We ran r2SCAN on orthorhombic La5Ru2Ag2 (Cmce, #64) and found that its average Bader charge of La is 1.14 e, its average Bader charge of Ru is -1.65 e and its average Bader charge of Ag is -1.20 e.
When Ba5Pt (Pmma) is calculated with r2SCAN, the n(Ba 5p) per atom summed over filled states is 6.0, the barium 5p band centre (filled states only, Fermi level at zero) is -14.53 eV, the n(Pt 5d) per atom summed over filled states is 9.5 and the platinum 5d band centre (filled states only, Fermi level at zero) is -2.75 eV.
When RuIr (P-3m1) is calculated with WC (remark: doubtful: the average over energy may be far from the value at the Fermi level itself, and can even change the other way), the density of states N(E) averaged over approximately EF ± 0.2 eV is 0.885 states/eV per atom.
We ran r2SCAN on tetragonal LiCeSbO (P4/nmm, #129) and found that its plasma frequency is 2.38 eV, its Fermi velocity vF (rms) is 2.64 ×10⁵ m/s, its ρ0 × λ is 28.6 ×10⁻¹⁶ Ω m², its plasma frequency along the direction where it is lowest is 0.56 eV, its Drude plasma energy (maximum over directions) is 2.88 eV and its ρλ product along the best axis is 19.5 ×10⁻¹⁶ Ω m².
We ran r2SCAN+U on trigonal Cs3Li2UBr9 (P-3m1, #164) and found that its average Bader charge of Cs is 0.87 e, its average Bader charge of Li is 0.91 e, its average Bader charge of U is 2.24 e and its average Bader charge of Br is -0.74 e.
When orthorhombic La2TiRh4Si3 (C222, #21) is calculated with vdW-DF2, the density of states N(E) averaged over approximately EF ± 0.4 eV is 0.715 states/eV per atom.
When tetragonal K2Mg5Sn3 (I4/mmm, #139) is calculated with HSE06 with spin–orbit coupling, the S (undoped, τ ∝ 1/DOS, 300 K) is -26 uV/K, the S (undoped, τ ∝ 1/DOS, 600 K) is -72 uV/K and the S (undoped, τ ∝ 1/DOS, 900 K) is -90 uV/K.
We ran r2SCAN on Sc4AuGeC (Cmcm) and found that its ε2 at 3 eV excluding the intraband (Drude) term is 13 and its ε2 at 5 eV excluding the intraband (Drude) term is 8.4.
When Na3BiSiO4(CO3) (P21/m) is calculated with r2SCAN, the n(Bi 6s) per atom summed over filled states is 1.8, the Bi 6s-band center vs. VBM (occupied states) is -8.27 eV, the n(Bi 6p) per atom summed over filled states is 1.3, the Bi 6p-band center vs. VBM (occupied states) is -4.35 eV, the n(Si 3p) per atom summed over filled states is 0.9 and the Si 3p-band center vs. VBM (occupied states) is -4.41 eV.
When cubic zirconium mononitride (shear strain of +4.5% between the [001] and [110] directions) is calculated with HSE06, the density of states N(E) averaged over approximately EF ± 0.2 eV is 0.270 states/eV per atom, the average vF is 11.96 10⁵ m/s and the shearing stress (τ) is 5.757 GPa.
When Al0.3125Ga0.6875As0.5625Sb0.4375/Al0.4375Ga0.5625As0.5625Sb0.4375 on InP(001) is calculated with HSE06 with spin–orbit coupling, the conduction-band edge of Al0.4375Ga0.5625As0.5625Sb0.4375 above that of Al0.3125Ga0.6875As0.5625Sb0.4375 is 0.104 eV, the valence-band edge of Al0.3125Ga0.6875As0.5625Sb0.4375 above that of Al0.4375Ga0.5625As0.5625Sb0.4375 is 0.056 eV, the calculated Eg(Al0.3125Ga0.6875As0.5625Sb0.4375) is 1.130 eV and the calculated Eg(Al0.4375Ga0.5625As0.5625Sb0.4375) is 1.291 eV.
We ran r2SCAN on cubic Fe3Ge (Pm-3m, #221) (absolute temperature 300 K) and found that its size of cubic forces relative to harmonic forces in per cent for classical thermal motion is 14, its percentage contribution of four-phonon processes to the scattering of heat-carrying phonons is 9 and its percentage of κ_lat carried by phonon coherences is 2.
We ran r2SCAN on Ca2Cu2In (Immm) and found that its absolute value of the nuclear quadrupole coupling constant of copper is 28.0 MHz, its highest-frequency Cu NQR line is 14.2 MHz, its zz component of the In electric-field-gradient tensor in its principal axis system is -3.15 ×10²¹ V/m², its quadrupole asymmetry parameter for indium is 0.07, its absolute value of the nuclear quadrupole coupling constant of indium is 58.9 MHz and its highest-frequency In NQR line is 9.80 MHz.
We ran r2SCAN+rVV10 on trigonal LiTlPaCl6 (P-31c, #163) and found that its conduction-band effective mass parallel to the ab plane is 31 m_e.
When Fe71Ta17B12 metallic glass (at.%) is calculated with r2SCAN (remark: a learned potential made the glass), the density ρ is 9.823 g/cm3, the average atomic coordination is 12.365, the average bond distance is 2.591 angstrom and the E_form is 0.065 eV atom⁻¹.
When orthorhombic Ba2CuHfS5 (Cmc21, #36) is calculated with r2SCAN+rVV10, the mean atomic volume is 24.1 Å³ per atom.
When tetragonal Sr5Rh2Bi (I4/mcm, #140) is calculated with r2SCAN, the single-crystal elastic constant C11 is 54.4 GPa, the single-crystal elastic constant C12 is 30.0 GPa, the single-crystal elastic constant C13 is 20.3 GPa, the single-crystal elastic constant C33 is 41.1 GPa, the single-crystal elastic constant C44 is 21.3 GPa and the single-crystal elastic constant C66 is 22.2 GPa.
We ran PET-MAD-S 1.6+D3(BJ) (machine-learned potential) on Li5HF4 (R-3m) (remark: without LO-TO splitting) and found that its top zone-centre optical mode is 1112 1/cm.
We ran r2SCAN on hexagonal HfNiP (P-6m2, #187) and found that its formation energy per atom is -1.16 eV atom⁻¹.
We ran r2SCAN+D3(BJ) on Li3MgZn6Al2 (R3m) (remark: doubtful) and found that its mixing enthalpy with respect to R-3m Mg2Zn3Al and R-3m Li2Zn3Al is -16.86 meV/atom.
When cubic CoRhZnAl (F-43m, #216) is calculated with r2SCAN, the formation energy per atom is -0.53 eV atom⁻¹.
When monoclinic Pt4Ni5 (C2/m, #12) is calculated with HSE06, the density of states N(E) averaged over approximately EF ± 0.2 eV is 0.382 states/eV per atom, the spin polarization near the Fermi level is -40.65 % and the largest on-site spin moment is 1.309 Bohr magnetons.
When monoclinic double perovskite Sr2InNbO6 (absolute temperature 600 K) is calculated with r2SCAN, the lattice thermal conductivity (κl) along [100] is 2.1 W/mK, the phonon thermal conductivity along b is 2.0 W/mK and the c-axis phonon thermal conductivity kph is 2.1 W/mK.
We ran WC on tetragonal Ba2SrLa3Ca6 (I4mm, #107) (under biaxial strain of +3% in the (110) plane) and found that its density of states N(E) averaged over approximately EF ± 0.4 eV is 1.602 states/eV per atom.